Simulation summary

## Os1 Si1 (space group Pm-3m)
optB88-vdW results
conventional cell volume (Z = 1): 26.06 Å³
volume per atom: 13.03 Å³

## Ag1 Br8 Ce1 H2 (space group P-1)
r2SCAN+rVV10 results
conventional cell volume (Z = 1): 342.4 Å³

## As2 Ni3 Sb1 Sc3 (space group P-62m)
PBE results
conventional cell volume: 147.0 Å³
number of atoms in the cell: 9

## ZrRh2Ni (space group P4/mmm)
SevenNet-l3i5 (machine-learned potential) results
conventional cell volume: 60.16 Å³
number of formula units Z: 1

## Be1 Mg1 Te4 Zn2 (space group R3m)
LDA+U results
conventional cell volume (hexagonal axes, 24 atoms): 639.4 Å³

## CuAg4Zn4 (space group I4/mmm)
r2SCAN results
conventional cell volume: 272.2 Å³
number of atoms in the cell: 18

## C4 Ta7 Zr1 (space group Pm)
r2SCAN results
conventional cell volume: 169.9 Å³
number of formula units Z: 1

## Ga1 Mg3 (space group Pm-3m)
r2SCAN results
conventional cell volume: 80.28 Å³
number of atoms in the cell: 4
volume per atom: 20.07 Å³

## Cd3 S4 Zn1 (space group P-43m)
MS-PBEl results
conventional cell volume: 195.7 Å³
number of atoms in the cell: 8
volume per atom: 24.46 Å³

## CaBe2CS (space group P3m1)
SevenNet-l3i5 (machine-learned potential) results
conventional cell volume (5 atoms): 65.28 Å³

## Bi1 Cl1 Mg4 Se2 (space group I4/mmm)
PBEsol results
conventional cell volume (16 atoms): 353.7 Å³

## Li14 Mn1 N5 (space group Cmcm)
r2SCAN results
conventional cell volume: 884.8 Å³
number of atoms in the cell: 80

## O4 Ti1 V1 (space group Cmmm)
MACE-MPA-0 (machine-learned potential) results
conventional cell volume (Z = 2): 127.0 Å³
volume per atom: 10.58 Å³

## O2 Si1 (space group C222<sub>1</sub>)
non-SCC DFTB (tight binding) results
conventional cell volume (24 atoms): 334.5 Å³

## Al1 La2 O6 Ru1 (space group P2<sub>1</sub>/c)
r2SCAN results
conventional cell volume: 234.6 Å³
number of atoms in the cell: 20

## HgInAsSe (space group R3m)
PBEsol results
conventional cell volume (hexagonal axes, 12 atoms): 343.3 Å³

## Cd2 O8 Sn3 (space group C2/m)
MACE-MPA-0 (machine-learned potential) results
conventional cell volume (26 atoms): 369.0 Å³

## Cd3Mg3S5Te (space group P3m1)
revPBE0 results
conventional cell volume: 311.1 Å³
number of formula units Z: 1

## rock salt MgSe (space group Fm-3m)
CHGNet 0.3.0 (machine-learned potential) results
conventional cell volume (8 atoms): 166.2 Å³
volume per atom: 20.77 Å³

## Ir1 Ti4 (space group I4/m)
TM results
conventional cell volume: 158.5 Å³
number of atoms in the cell: 10

## C4 Hf1 Nb2 V1 (space group R3m)
PET-OMat-S (machine-learned potential) results
conventional cell volume (hexagonal axes, Z = 3): 265.9 Å³

## Al4 Pt1 Rh1 (space group P4/mmm)
PET-MAD-S 1.6 (machine-learned potential) results
conventional cell volume (6 atoms): 102.1 Å³

## K14Cu30Au15 (space group P4/mmm)
PBEsol results
conventional cell volume: 1139 Å³
number of formula units Z: 1

## Al1 N3 Ti4 (space group P6<sub>3</sub>/mmc)
PET-OMat-S (machine-learned potential) results
conventional cell volume (Z = 2): 182.8 Å³
volume per atom: 11.43 Å³

## half-Heusler ScAuSn
CHGNet 0.3.0 (machine-learned potential) results
conventional cell volume (Z = 4): 277.5 Å³
volume per atom: 23.13 Å³

## Co1 Ir1 Mn1 Ni5 (space group Pmmm)
PBEsol results
conventional cell volume (Z = 1): 89.30 Å³

## Hg2 Pb1 S2 Se1 (space group Cmc2<sub>1</sub>)
PBEsol results
conventional cell volume: 694.2 Å³
number of formula units Z: 4

## Ca1 O6 Sr1 Ti2 (space group Cmcm)
r2SCAN results
conventional cell volume: 462.4 Å³
number of formula units Z: 4

## Br1 Cl2 I6 Sc3 (space group Cm)
vdW-DF3-opt2 results
conventional cell volume: 980.6 Å³
number of formula units Z: 2

## Ca2MgGeN (space group P4/mmm)
PBEsol results
conventional cell volume (5 atoms): 96.78 Å³

## Br8 Ga2 Pd1 (space group C2/m)
r2SCAN+rVV10 results
conventional cell volume: 681.8 Å³
number of formula units Z: 2

## Al1 O3 Rh1 (space group R3m)
r2SCAN results
conventional cell volume (hexagonal axes, 15 atoms): 147.4 Å³